Calculations on ZrPCl (Pmmn, No. 59) with DFT-r2SCAN yield a cell volume V of 149.6 Å³ and a number of formula units Z of 2.
With DFT-PBEsol, we obtain for Pb5S2Se2Te (R3m) a cell volume V (hexagonal axes) of 845.9 Å³ and a number of formula units Z of 3.
With rigid-ion Morse (force field), we obtain for BaSrZr2O6 (R3m, No. 160) (remark: doubtful) a cell volume V (hexagonal axes) of 437.6 Å³ and a number of formula units Z of 3.
With DFT-PBE, we obtain for Ca3AlN3 (C2/m, No. 12) a cell volume V (28 atoms) of 413.6 Å³.
Calculations on NiAu (C2/m, No. 12) with EAM (force field) yield a cell volume V (8 atoms) of 112.1 Å³.
Calculations on Cd2Zn2S3Se (Cm) with SOGGA11 yield a cell volume V of 398.0 Å³, a number of formula units Z of 2 and a volume per atom of 24.87 Å³.
Calculations on Nb3Mo2C (C2/m, No. 12) with DFT-r2SCAN yield a cell volume V (Z = 8) of 729.1 Å³.
With DFT-r2SCAN, we obtain for Fe (I4/mmm, No. 139) a cell volume V (2 atoms) of 22.87 Å³.
With PET-MAD-S 1.6 (machine-learned potential), we obtain for pyrite-type PdN2 a cell volume V (Z = 4) of 125.6 Å³.
Calculations on ordered Mg0.5Cd0.5Te (I-42d, No. 122) with r2SCAN+rVV10 yield a cell volume V of 543.5 Å³ and a number of atoms in the cell of 16.
Calculations on HgO2 (C2/m, No. 12) with r2SCAN+rVV10 yield a cell volume V (Z = 2) of 85.38 Å³ and a volume per atom of 14.23 Å³.
Calculations on Fr2NaScBr2Cl4 (I4/mmm, No. 139) with r2SCAN+SOC yield a cell volume V (Z = 2) of 630.6 Å³.
With DFT-PBEsol, we obtain for BaSr2CaHf2Ti2O12 (R3m) a cell volume V (hexagonal axes, 60 atoms) of 775.2 Å³.
Calculations on C6H6ClN3O2 (Pc, No. 7) with r2SCAN+rVV10 yield a cell volume V (Z = 2) of 356.8 Å³.
With r2SCAN+SOC, we obtain for LaPtPb3 (I4mm, No. 107) a cell volume V (10 atoms) of 285.8 Å³.
With DFT-r2SCAN, we obtain for AgZn2AlS4 (I-42m, No. 121) a cell volume V of 325.9 Å³ and a number of atoms in the cell of 16.
Calculations on SrMg2Zn2 (C2/m, No. 12) with DFT (LDA) yield a cell volume V (10 atoms) of 233.2 Å³.
Calculations on NiFe (R-3m, No. 166) with DFT-PBEsol yield a cell volume V (hexagonal axes, 12 atoms) of 124.1 Å³ and a volume per atom of 10.34 Å³.
Calculations on LaPtSn2Si (I4mm, No. 107) with HISS yield a cell volume V (10 atoms) of 225.4 Å³.
Calculations on NbP (P-6m2, No. 187) with DFT (LDA) yield a cell volume V (Z = 1) of 30.62 Å³.
With r2SCAN+rVV10, we obtain for Ba2YAg5S6 (C2/m) a cell volume V (Z = 2) of 639.2 Å³.
Calculations on LaNiRuGa2 (I-4m2, No. 119) with DFT-r2SCAN yield a cell volume V (10 atoms) of 181.9 Å³ and a volume per atom of 18.19 Å³.
With DFT-r2SCAN, we obtain for LaRhIn4 (Pmma, No. 51) a cell volume V (12 atoms) of 281.9 Å³.
Calculations on Ta2BeNb3 (R-3m, No. 166) with OFR2 yield a cell volume V (hexagonal axes, 18 atoms) of 299.5 Å³.